DFT results

orthorhombic Cu3Sn(021) on top of rhombohedral Bi2Te2S(0001) was studied in r2SCAN+rVV10, where its smallest cross-interface atomic separation equals 2.67 Å.
Within r²SCAN, YIr6Si4 in P-6m2 is found to have an average volume per atom of 15 Å³ per atom.
Within r2SCAN+U, Cu3V2F12·12H2O in P-1, #2 is found to have a stiffness matrix element C11 of 55.1 GPa, a stiffness matrix element C12 of 30.7 GPa, a stiffness matrix element C13 of 18.3 GPa, a stiffness matrix element C22 of 79.3 GPa, a stiffness matrix element C23 of 23.7 GPa and a stiffness matrix element C33 of 52.4 GPa.
Within r²SCAN, Pb3GeO5 in P21, #4 is found to have a formation enthalpy of -1.5 eV atom⁻¹.
SnNb2O6 in C2/c (-4.5% biaxial strain in the (001) plane, other dimensions held) was studied in DD-PBE0, where its theoretical smallest direct gap equals 2.375 eV.
Within r2SCAN+rVV10, potassium tetrabromozincate in P21, #4 is found to have an average on-site force constant of K of 26 N/m, an average on-site force constant of Zn of 115 N/m and an average on-site force constant of Br of 56 N/m.
Within HSE06, PbSi5 in C2/m is found to have a lowest q = 0 optical phonon frequency ν_opt (minus sign if imaginary) of 43.79 cm-1.
Within r²SCAN, CaMg2Ag in Cmcm, #63 is found to have an ε1 at 633 nm of -11 and an imaginary part of the relative permittivity at 633 nm of 11.
Cu3Mo2O8(OH)2 in P-1, #2 was studied in r²SCAN, where its per-axis rms displacement of Cu atoms from equilibrium at 298 K equals 0.097 Å, its per-axis rms displacement of Mo atoms from equilibrium at 298 K equals 0.088 Å, its per-axis rms displacement of O atoms from equilibrium at 298 K equals 0.118 Å and its per-axis rms displacement of H atoms from equilibrium at 298 K equals 0.164 Å.
Within r²SCAN, MgTi2Rh3 in P4/mmm, #123 is found to have an electronic DOS at the Fermi energy of 0.59 per eV per atom.
Within r²SCAN, Y2HfNi9 in R-3m, #166 is found to have a total spin moment (SOC included) of 1.48 μB per formula unit.
Y2RhCu3 in Fmmm, #69 was studied in r²SCAN, where its average volume per atom equals 18 Å³ per atom.
Within r²SCAN, HfMn4Ge6 in Fmm2, #42 is found to have a main component Vzz of the EFG tensor at Hf of 20.3 ×10²¹ V/m², an EFG asymmetry (Hf) of 0.56, an abs(CQ) for Hf of 1654 MHz and a highest nuclear quadrupole resonance frequency of hafnium of 343 MHz.
Within r²SCAN, TiMn8Ir5(171) in Cmmm, #65 is found to have a WF of 4.7 eV.
Within r²SCAN, CeRh2P2(100) in P4/nmm, #129 (CeRh2P2 termination above CeRh2P2) is found to have a local moment on the cerium atoms nearest the surface of 0.99 μ_B.
CsMo(SO4)2 in P-3 was studied in r2SCAN+U shifted to the HSE06 gap, where its refractive index perpendicular to the c axis at 589 nm equals 1.69 and its refractive index nc at 589 nm equals 1.70.
MgRu2Te5 in P21, #4 was studied in r2SCAN+rVV10, where its magnetic moment equals 0.0 μB per atom.
Within r2SCAN+U, CsKPuF6 in P-31c, #163 is found to have a mean Bader charge on cesium atoms of 0.95 e, a mean Bader charge on potassium atoms of 0.91 e, a mean Bader charge on plutonium atoms of 2.72 e and a mean Bader charge on fluorine atoms of -0.76 e.
C19H15BBrNO2 in P-1, #2 was studied in r2SCAN+rVV10, where its formation enthalpy equals -0.2 eV atom⁻¹.
Within r²SCAN, Eu2IrH5 in I4mm, #107 is found to have a magnetic moment of 1.8 μB per atom.
Within r2SCAN+rVV10, Cs3Sm3ZrS8 in R-3m (remark: 4f levels left out) is found to have a theoretical band gap of 2.1 eV.
Within r2SCAN+rVV10 with HSE06 band edges, a Ho_Sb center in InSb2S4Cl in C2/m, #12 (most favourable growth environment for this defect, position 4i, (x, y, z) = (0.2, 0, 0.1)) (remark: further charges may be stable) is found to have a defect formation energy ΔHD,q (q = +1, EF = EV) of 0.88 eV and a defect formation energy ΔHD,q (q = 0, EF = EV) of 0.85 eV.
Rh6AuIn5 in Cmmm, #65 was studied in HSE06, where its theoretical band gap equals 0.0 eV.
AgTa4S8 in P63/mmc, #194 was studied in r²SCAN, where its ε1 at 633 nm equals 7.6 and its imaginary part of the relative permittivity at 633 nm equals 2.0.